Simulation summary

La3RuZn2 (#123) was studied in OFR2, where its density of states within about 0.2 eV of the Fermi level equals 1.060 states/eV per atom.